* Ti<sub>2</sub>Mo<sub>2</sub>C<sub>3</sub>N [Cmmm, #65]: HSE12s unit-cell volume (Z = 2) 158.4 Å³, volume per atom 9.900 Å³
* CsNaO [R-3m, #166]: vdW-DF3-opt2 unit cell volume (hexagonal axes, 18 atoms) 414.9 Å³